| Compound | Symmetry | Case | Functional | Remark | γ_surf [J m-2] |
|---|---|---|---|---|---|
| SnHf8(1 0 0) | I4/mmm, No. 139 | film thickness 18.9 Å | r²SCAN | doubtful: it includes the strain energy of another functional's geometry | 2.2 |
| Y4GeSe3 | I4/mmm | (100) surface | r²SCAN | - | 0.7 |
| Rh3Cr(10-10) | P63/mmc, No. 194 | - | r²SCAN | - | 2.4 |
| MgNi5P2 | Immm | (010) surface, 9.6 Å film | r²SCAN | - | 1.8 |
| CaSr2P4(0 1 0) | Fdd2, No. 43 | film thickness 4.3 Å | PBEsol | - | 0.6 |
| ordered CdS0.5Se0.5(1 0 0) | Pmmn, No. 59 | film thickness 5.8 Å | LDA | doubtful: it includes the strain energy of another functional's geometry | 1.0 |
| CoZr2H5(1 0 0) | P4/ncc, No. 130 | top layer H, then Zr | r²SCAN | - | 2.0 |
| AlFeRu2(1 1 1) | Fm-3m, No. 225 | top layer a half-occupied layer of Al, then Ru | r²SCAN | - | 3.1 |
| TlCs2Sb(0 1 0) | P21/m, No. 11 | film thickness 4.7 Å | rSCAN | doubtful: it includes the strain energy of another functional's geometry | 0.2 |
| GeSiN2 | P3m1 | (10-10) surface | r2SCAN+rVV10 | - | 0.8 |
| ordered W0.8125Mo0.1875(0 1 0) | Amm2, No. 38 | - | r²SCAN | - | 3.4 |
| Ba4N2Cl5(0 1 0) | Immm, No. 71 | - | r2SCAN+rVV10 | - | 0.4 |